Calculated properties

Within DFT-PBEsol, RbK2H2F (I4/mmm) is found to have a V/N of 21.9 Å3/atom.

a film of orthorhombic hafnium pentatelluride (010) on orthorhombic zirconium pentatelluride (010) was studied in r2SCAN+rVV10, where its work of interfacial separation equals 0.276 J m⁻², its shortest nearest-neighbor distance across the interface equals 4.19 Å and its contact potential across the interface equals 0.00768 eV.